According to HSE06, Ag1 Cl5 Cs2 Pd1 [P4/mmm, No. 123] has a calculated band gap of 1.50 eV.

According to r2SCAN + spin-orbit coupling, electrons in Zn2GeTe4 [I-42m] (remark: The undoped crystal's own electrons and holes change the coefficient by 10 μV/K or more up to 10¹⁸ per cm³ at 600 K and up to 10¹⁹ at 900 K, and the second set's often at heavier doping and lower temperature too. Those values hang on the gap, and on giving electrons and holes the same relaxation time. r2SCAN usually makes a gap too narrow. HSE06 gives these bands a gap of 0.88 eV) has a Seebeck coefficient at 300 K and a carrier concentration of 1e+18 cm⁻³ of -402 μV K⁻¹, a Seebeck coefficient at 300 K and a carrier concentration of 1e+19 cm⁻³ of -212 μV K⁻¹, a Seebeck coefficient at 300 K and a carrier concentration of 1e+20 cm⁻³ of -82 μV K⁻¹ and a Seebeck coefficient at 300 K and a carrier concentration of 1e+21 cm⁻³ of -33 μV K⁻¹.